Computed values

[vdW-DF2] Ti4W4C5 [R3m], P substituting for C (site 2 of 3), 1 in 10: DOS near EF (about ±0.4 eV) = 0.538 states/eV per atom
[r2SCAN] hexagonal LaHS [P6_3/mmc, No. 194]: energy separation between the two highest valence bands = 0.00 eV
[SCAN] hexagonal VSi2: DOS near EF (about ±0.2 eV) = 0.547 states/eV per atom
[r²SCAN with the coupling to phonons] tetragonal MoTc4Si3 [I4/mcm, No. 140], spin-orbit: if heavy: electronic heat capacity coefficient calculated with r2SCAN, after any correction for spin-orbit interaction = 38.03 mJ/(mol K²)
[rVV10] monoclinic In8TeS2Se5 [Pm, No. 6]: mean atomic volume = 30.6 Å^3/atom
[r2SCAN] orthorhombic Ba2In2O5 [Pmm2, No. 25]: Ba root mean square displacement (1D RMSD) at 298 K = 0.087 Å, In root mean square displacement (1D RMSD) at 298 K = 0.082 Å, O root mean square displacement (1D RMSD) at 298 K = 0.105 Å
[HSE06+SOC] monoclinic WO2(SeO3) [Cc, No. 9], n-type conduction: Seebeck coefficient at 300 K and a carrier concentration of 1e+18 cm⁻³ = -758 uV/K, Seebeck coefficient at 300 K and a carrier concentration of 1e+19 cm⁻³ = -559 uV/K, Seebeck coefficient at 300 K and a carrier concentration of 1e+20 cm⁻³ = -361 uV/K, Seebeck coefficient at 300 K and a carrier concentration of 1e+21 cm⁻³ = -160 uV/K
[r²SCAN shifted to the HSE06 gap] monoclinic Na2Cd3Si3O10 [C2/c, No. 15]: long-wavelength refractive index = 1.69, electronic contribution to the dielectric constant = 2.87, optical constant n at 589 nm = 1.71, Δn(λ → ∞) = 0.027, birefringence Δn at 589 nm = 0.030, Abbe coefficient = 48
[r²SCAN+rVV10] monoclinic CsRbAuAs [P2_1/m, No. 11]: energy separation between the two highest valence bands = 0.74 eV
[r²SCAN+U+rVV10] triclinic TlCu2TcCl8 [P-1, No. 2]: energy above hull (E_hull) = 52 meV atom⁻¹, theoretical density = 4.04 g/cc, heat of formation with spin-orbit effects included = -0.883 eV per atom
[r2SCAN] tetragonal NaMnSb [P4/nmm, No. 129]: bulk modulus B = 32 GPa
[r2SCAN] Sr7Sn(BO3)6 [R-3]: vibrational Helmholtz free energy at 50 K = 86 meV atom⁻¹, vibrational Helmholtz free energy at 100 K = 84 meV atom⁻¹, vibrational Helmholtz free energy at 200 K = 74 meV atom⁻¹, vibrational Helmholtz free energy at 298 K = 57 meV atom⁻¹, vibrational Helmholtz free energy at 600 K = -28 meV atom⁻¹, vibrational Helmholtz free energy at 1000 K = -192 meV atom⁻¹
[HSE06 with r²SCAN's spin-orbit shift] SnSb2Te4 on Sb2Te2Se: calculated energy gap of Sb2Te2Se = 0.762 eV, calculated energy gap of SnSb2Te4 = 0.585 eV
[PBEsol] cubic Na3BiS4 [I-43m, No. 217] (remark: doubtful; without LO-TO splitting): highest phonon wavenumber at q = 0 (without LO–TO splitting) = 321 cm^-1
[r²SCAN with HSE06 band edges] orthorhombic CuAlSeS [I2_12_12_1, No. 24], selenium vacancy defect (Vac_Se), in the growth environment that most promotes this defect: defect formation energy at the valence band maximum (q = +2) = 1.20 eV, defect formation energy at the valence band maximum (q = +1) = 2.69 eV, defect formation energy at the valence band maximum (q = 0) = 2.32 eV, defect formation energy at the valence band maximum (q = -1) = 4.17 eV, defect formation energy at the valence band maximum (q = -2) = 6.70 eV
[r2SCAN] CuZn2AlS4 [I-42m]: maximum phonon frequency = 468 cm^-1, highest LO phonon frequency at Γ = 468 cm^-1, phonon band center = 233 cm^-1, equivalent Debye temperature for the first phonon frequency moment = 447 K, largest gap in the phonon spectrum = 62 cm^-1, vibrational zero-point energy = 43.4 meV atom⁻¹